r2SCAN+rVV10 predicts that niobium phosphide (101) (I41md) on Ag3Sn(100) (Pmmn) has a work of separation of 2.03 J/m2, a shortest nearest-neighbor distance across the interface of 2.45 Å and a ΔΦ (film relative to the substrate) of 0.0155 eV.

r2SCAN+rVV10 predicts that indium(001) (I4/mmm) on Ti2InN(10-10) (P63/mmc) has a work of separation of 1.42 J/m2, a shortest nearest-neighbor distance across the interface of 2.52 Å and a ΔΦ (film relative to the substrate) of 0.0728 eV.

r2SCAN+rVV10 gives indium monoselenide (0001) (P-6m2) on germanium telluride (111) (Fm-3m) a work of separation of 0.36 J/m2, a shortest nearest-neighbor distance across the interface of 3.28 Å and an interface dipole potential of 0.18 eV.

r2SCAN+rVV10 predicts that vanadium aluminum carbide (0001) (P63/mmc) on NdSF(001) (P4/nmm) (remark: this method failed a lab check: work of separation) has a work of separation of 2.45 J/m2.

r2SCAN+rVV10 predicts that I4/mcm Pt3Ge(101) on P42/mnm SnO2(101) (remark: this method failed a lab check: work of separation) has a work of separation of 2.04 J/m2.

r2SCAN+rVV10 predicts that Tl(0001) on NbN(001) (rock salt structure) has a work of separation of 1.01 J/m2, a metal–substrate work of adhesion W_a (not exceeding 2σ_metal) of 0.94 J/m2, a wetting angle θ of 0 deg and a film–substrate separation of 2.78 Å.

r2SCAN+rVV10 gives iron(111) (Im-3m) on calcium fluoride (111) (Fm-3m) (remark: this method failed a lab check: work of separation) a work of separation of 1.15 J/m2.

r2SCAN+rVV10 predicts that Pm-3m LaSn3(100) on P63mc AlN(10-10) (remark: this method failed a lab check: work of separation) has a work of separation of 2.04 J/m2.

r2SCAN+rVV10 predicts that Fm-3m RbF(100) on F-43m GaSb(100) has a work of separation of 0.372 J/m2, a shortest nearest-neighbor distance across the interface of 2.00 Å and an interface dipole potential of -3.08 eV.

r2SCAN+rVV10 gives silicon nitride (0001) (P63/m) on SrMg2As2(0001) (P-3m1) a work of separation of 2.49 J/m2, a shortest nearest-neighbor distance across the interface of 2.11 Å and an interface dipole potential of 2.10 eV.

r2SCAN+rVV10 gives P63/mmc Cr2AlC(0001) on P-3m1 BaMg2P2(0001) (remark: this method failed a lab check: work of separation) a work of separation of 2.39 J/m2.

r2SCAN+rVV10 gives magnesium chloride (0001) (P-3m1) on scandium oxysulfide (0001) (P63/mmc), coincidence cell 2 a work of separation of 0.225 J/m2, a shortest nearest-neighbor distance across the interface of 3.16 Å and an interface dipole potential of -0.0549 eV.

r2SCAN+rVV10 gives Fm-3m Rh2P(110) on P42/mnm IrO2(100) a work of separation of 2.30 J/m2, a shortest nearest-neighbor distance across the interface of 1.71 Å and a ΔΦ (film relative to the substrate) of -1.30 eV.

r2SCAN+rVV10 predicts that platinum(II) sulfide (112) (P42/mmc) on magnesium titanate (01-12) (R-3) has a work of separation of 0.815 J/m2, a shortest nearest-neighbor distance across the interface of 2.10 Å and an interface dipole potential of 1.56 eV.

r2SCAN+rVV10 predicts that P-4m2 InGaAs2(112) [zincblende (110)] on P-3m1 Ba3MgNb2O9(01-11), fit 3 has a work of separation of 0.609 J/m2, a shortest nearest-neighbor distance across the interface of 1.88 Å and an interface dipole potential of 1.06 eV.

r2SCAN+rVV10 gives iridium(001) on yttrium orthoaluminate (100) (orthorhombic perovskite type) (remark: this method failed a lab check: a work of adhesion's change between two substrates) a work of separation of 1.66 J/m2, a metal–substrate work of adhesion W_a (not exceeding 2σ_metal) of 1.66 J/m2 and a wetting angle θ of 122 deg.

r2SCAN+rVV10 predicts that niobium-tin(111) (Pm-3n) on Bi2Te2S(0001) (R-3m) (remark: this method failed a lab check: work of separation) has a work of separation of 2.25 J/m2.

r2SCAN+rVV10 gives SrSn(010) (Cmcm) on PtSb(10-10) (P63/mmc) a work of separation of 1.07 J/m2, a shortest nearest-neighbor distance across the interface of 3.05 Å and a ΔΦ (film relative to the substrate) of -2.55 eV.

r2SCAN+rVV10 gives indium(101) on diniobium carbide (01−11) (anti-CdI2 type) (remark: this method failed its lab check) a work of separation of 2.31 J/m2, a metal–substrate work of adhesion W_a (not exceeding 2σ_metal) of 1.03 J/m2 and a wetting angle θ of 0 deg.

r2SCAN+rVV10 gives LaPd3(111) (Pm-3m) on Bi2Te2S(0001) (R-3m) (remark: this method failed a lab check: work of separation) a work of separation of 0.987 J/m2.

r2SCAN+rVV10 predicts that I4/mmm HfH2(101) on Pnma GeS(100) (remark: this method failed a lab check: work of separation) has a work of separation of 1.22 J/m2.

r2SCAN+rVV10 predicts that zirconium disilicide (001) (Cmcm) on thallium fluoroberyllate (001) (Pnma) (remark: this method failed a lab check: work of separation) has a work of separation of 0.89 J/m2.

r2SCAN+rVV10 predicts that V(110) on Ti-ended Ti2SC(0001) (211 MAX structure) has a work of separation of 4.33 J/m2, a metal–substrate work of adhesion W_a (not exceeding 2σ_metal) of 4.33 J/m2, a wetting angle θ of 61 deg and a film–substrate separation of 2.41 Å.

r2SCAN+rVV10 predicts that titanium dioxide (110) (P42/mnm) on germanium telluride (11-20) (R3m) has a work of separation of 0.36 J/m2, a shortest nearest-neighbor distance across the interface of 1.91 Å and an interface dipole potential of 0.28 eV.

r2SCAN+rVV10 predicts that tantalum(110) on Ti-terminated pentatitanium trisilicide (0001) (Mn5Si3 type) has a work of separation of 3.73 J/m2, a metal–substrate work of adhesion W_a (not exceeding 2σ_metal) of 3.73 J/m2, a wetting angle θ of 72 deg and a film–substrate separation of 1.24 Å.

r2SCAN+rVV10 predicts that scandium trialuminide (100) (Pm-3m) on YNiBi(100) (F-43m) (remark: this method failed a lab check: work of separation) has a work of separation of 2.39 J/m2.

r2SCAN+rVV10 gives titanium trialuminide (001) (I4/mmm) on nickel monoboride (010) (Cmcm) a work of separation of 3.34 J/m2, a shortest nearest-neighbor distance across the interface of 2.36 Å and a ΔΦ (film relative to the substrate) of -0.72 eV.

r2SCAN+rVV10 predicts that ZrMo2(100) (Fd-3m) on dimolybdenum boride (001) (I4/mcm) has a work of separation of 5.05 J/m2, a shortest nearest-neighbor distance across the interface of 2.57 Å and a ΔΦ (film relative to the substrate) of -1.48 eV.

r2SCAN+rVV10 gives F-43m CdS(110) on F-43m InSb(110) a work of separation of 0.445 J/m2, a shortest nearest-neighbor distance across the interface of 2.52 Å and an interface dipole potential of 0.470 eV.

r2SCAN+rVV10 predicts that P4/mbm Ta3B2(100) on P42/mnm SnO2(110) (remark: this method failed a lab check: work of separation) has a work of separation of 3.17 J/m2.

r2SCAN+rVV10 gives platinum(100) (Fm-3m) on tin(IV) fluoride (001) (I4/mmm) (remark: this method failed a lab check: work of separation) a work of separation of 0.362 J/m2.

r2SCAN+rVV10 predicts that rubidium chloride (110) (Fm-3m) on barium titanate (11-20) (R3m) has a work of separation of 0.555 J/m2, a shortest nearest-neighbor distance across the interface of 2.73 Å and an interface dipole potential of -1.04 eV.